First-principles data

Compound & Symmetry & Case & Method & ⟨δ⟩ relative to Ru metal [mm/s] \\
\hline
tetragonal Hf$_2$WRu$_5$B$_2$ & P4/mbm, tetragonal & 99Ru Mössbauer spectrum & r2SCAN meta-GGA & -0.13 \\